DFT results

| Formula | Space group | Case | Functional | Net moment [μB per atom] |
|---|---|---|---|---|
| Co₂InAlO₆ | C2/m | - | r²SCAN+U | 0.0 |
| Fe₂CoSn | F4̄3m | - | DFT-PBEsol | 1.3 |
| SrCr₂As₂ | P3̄m1 | - | DFT-r2SCAN | 0.0 |
| NbRh₂Pt₆ | C2/m | - | DFT-r2SCAN | 0.1 |
| La₅Ni₁₁ | R3m | - | DFT-r2SCAN | 0.0 |
| WNi3Pd2 | Cmmm | - | DFT-r2SCAN | 0.0 |
| RbNa₂PuI₆ | R3 | - | r²SCAN+rVV10 | 0.5 |
| PbZrO₄ | I4₁/a | - | HSEsol | 0.0 |
| KLiO | Cmce | - | DFT-r2SCAN | 0.0 |
| MgScAlO₄ | Imma | - | DFT-HSE06 | 0.0 |
| Cr₂Co₂SiGe | P6̄m2 | SL with (m, n) = (1, 1) | DFT (LDA) | 0.4 |
| C₆H₆ClCuNO₃ | P1̄ | - | r²SCAN+rVV10 | 0.0 |
| BaZn₂O₃ | Cmc2₁ | - | DFT-HSE06 | 0.0 |
| MnFe₆B₂ | Immm | - | DFT-r2SCAN | 2.0 |
| Ca9Mo2O9 | I4/mmm | - | DFT-r2SCAN | 0.0 |
| copper pyrovanadate | Pnma | - | r²SCAN+U | 0.0 |